DFT results

Crystal; Symmetry; System; Method; Remark; Result
CdC2H3PO3·H2O; Pmn2_1; -; hybrid DFT (HSE06); -; theoretical monolayer band gap 5.80 eV
Tl2TeI6; P2_1/c; -; vdW-DF3-opt2; -; E_form -0.37 eV/atom
Cr3NiRh6; P2_1/m; -; DFT (r2SCAN); -; "nearest-neighbour bond length d(Ni–Rh) 2.54 angstrom; nearest-neighbour bond length d(Cr–Rh) 2.61 angstrom; shortest Rh–Rh distance 2.64 angstrom"
Cs4LiMgFe2(CN)12; R-3m; (11-20) surface; DFT (r2SCAN); -; workfunction 6.06 eV
Hf2TiPdN; P4/mmm; -; DFT (r2SCAN); -; g(EF) 0.41 per eV per atom
Nb2Ni3Ir3; Pmmm; -; DFT (r2SCAN); -; cell volume per atom 13.6 Å3/atom
Ti4InN2S; P-6m2; -; SevenNet-l3i5 (machine-learned potential); -; lowest q = 0 optical phonon frequency ν_opt (minus sign if imaginary) 62.40 cm-1
CuMg2GaS4; I-42m; n-type carriers; HSE06 + SOC; -; "maximum S²σ/τ at 300 K 2.0 ×10¹⁰ W/(m K² s); maximum S²σ/τ at 600 K 6.1 ×10¹⁰ W/(m K² s); maximum S²σ/τ at 900 K 16 ×10¹⁰ W/(m K² s)"
HfZr4N4; I4/m; Hf and Zr on each other's sites, charge: 0; DFT (r2SCAN); -; defect formation energy E_form of a closely spaced antisite pair -0.05 eV
La2AgCu; Pmn21; (010) surface, 7.5 Å film; HSE12; -; workfunction 2.35 eV
MAX-phase Zr2InN; -; uniaxially strained by +1.5% along [0001]; DFT (r2SCAN); -; lowest q = 0 optical phonon frequency ν_opt (minus sign if imaginary) 63.37 cm-1
Zn3BeS4; R3m; -; DFT (r2SCAN); -; E_form -1.00 eV/atom
BaNdFe2O5; P4/mmm; -; r2SCAN+U; 4f levels left out; "E_above_hull 18 meV atom⁻¹; theoretical density 6.56 g/cm^3; net magnetisation without the 4f contribution 0.00 μB per formula unit"
BiMnCr2O8; Cmmm; -; r2SCAN+U; -; "μ_Mn -2.45 Bohr magnetons; μ_Cr 2.14 Bohr magnetons"
Ta6S; P-1; -; DFT (r2SCAN); -; "unscreened Drude plasma energy 2.00 eV; smallest principal value of unscreened ħω_p 1.70 eV; lowest plasmon frequency 22.13 eV; solar energy absorption of an opaque layer 42 %; light transmittance τv of a 10 nm layer 17 %; width of the energy range where the principal components of Re ε differ in sign 0.00 eV"
Lu5Si3/Si(001) contact, with Ge segregation; -; -; r2SCAN with HSE06 band edges; this method failed its lab check; "Schottky barrier Φn 0.23 eV; Schottky barrier Φp 0.89 eV"
Mg4NF5; C2/m; -; DFT (r2SCAN); without LO-TO splitting; highest Γ-point phonon frequency 635 cm-1
HgCd2SeS2; Cmc21; -; r2SCAN+rVV10; -; cell volume per atom 26.3 Å3/atom
MgFePt2; P4/mmm; biaxially strained by -0.5% in the (001) plane; DFT (LDA); -; "density of states within about 0.2 eV of the Fermi energy 0.532 states/eV per atom; average electron speed at the Fermi level 4.970 10⁵ m/s; degree of spin polarisation around EF -40.60 %; largest on-site spin moment 2.939 Bohr magnetons"
ordered Zr0.5Ti0.5O2; P2/c; temp. 300 K; DFT (r2SCAN); -; "lattice thermal conductivity along the a axis 7.0 W/m·K; κph ∥ b 4.7 W/m·K; c-axis lattice thermal conductivity 7.7 W/m·K"
Zr4Mo2Ga3C3; C2/c; -; DFT (r2SCAN); -; theoretical electronic band gap 0.00 eV
C2H6TeI2; C2/c; -; r2SCAN+rVV10; -; elastic stiffness C46 -3.5 GPa
WMoCr2; P4/mmm; -; DFT (r2SCAN); -; "modulus of rigidity (G) 132 GPa; tensile modulus 340 GPa; Poisson coefficient 0.28; theoretical density 11.7 g/cm^3; inverse volume compressibility 263 GPa; universal anisotropy 0.28"
MgZn2-type ZrOs2 (0001) surface; -; outermost layer a half layer of Os, subsurface Zr; DFT (r2SCAN); -; surface energy σ 2.96 J m-2